Crystal, Symmetry, Functional, Result
C7H7Cl2N, P21/c, r²SCAN+rVV10 shifted to the HSE06 gap, static refractive index n(0) 1.76; clamped-ion dielectric permittivity ε(∞) 3.11; n(589 nm) 1.80; long-wavelength refractive-index anisotropy 0.202; birefringence at 589 nm 0.230; Abbe value 30
Ga4 Ni3 Y1, P4/mmm, r2SCAN, Fermi-level density of states 0.55 per eV per atom